DFT results

CsKPaCl6 [No. 163] | r2SCAN+rVV10 | absolute value of eQV_zz/h at the potassium nucleus 2.70 MHz | K NQR frequency ν_NQR (highest line) 1.35 MHz | EFG tensor eigenvalue V_zz for Cl 3.36 ×10²¹ V/m² | asymmetry parameter η of the Cl EFG tensor 0.64 | absolute value of eQV_zz/h at the chlorine nucleus 6.64 MHz | Cl NQR frequency ν_NQR (highest line) 3.54 MHz
ScTiZn6 [No. 187] | r²SCAN | absolute value of eQV_zz/h at the titanium nucleus 12.0 MHz | Ti NQR frequency ν_NQR (highest line) 2.58 MHz
Zr5Al3N [P63/mcm] | r²SCAN | absolute value of eQV_zz/h at the nitrogen nucleus 0.717 MHz | N NQR frequency ν_NQR (highest line) 0.538 MHz
vimsite (calcium metaborate dihydrate) | r²SCAN | absolute value of eQV_zz/h at the boron nucleus 0.356 MHz | B NQR frequency ν_NQR (highest line) 0.190 MHz
α-caesium bifluoride | r²SCAN | absolute value of eQV_zz/h at the hydrogen nucleus 0.054 MHz | H NQR frequency ν_NQR (highest line) 0.041 MHz | EFG tensor eigenvalue V_zz for F 10.1 ×10²¹ V/m² | asymmetry parameter η of the F EFG tensor 0.05
SrBiF5 [No. 15] | r²SCAN | absolute value of eQV_zz/h at the bismuth nucleus 87.2 MHz | Bi NQR frequency ν_NQR (highest line) 14.5 MHz
NbPd6Sb [No. 123] | r²SCAN | absolute value of eQV_zz/h at the antimony nucleus 16.6 MHz | Sb NQR frequency ν_NQR (highest line) 4.98 MHz
NiInIO6 [No. 102] | r²SCAN | absolute value of eQV_zz/h at the indium nucleus 75.1 MHz | In NQR frequency ν_NQR (highest line) 12.5 MHz | EFG tensor eigenvalue V_zz for I 1.61 ×10²¹ V/m² | asymmetry parameter η of the I EFG tensor 0.75 | absolute value of eQV_zz/h at the iodine nucleus 26.7 MHz | I NQR frequency ν_NQR (highest line) 7.37 MHz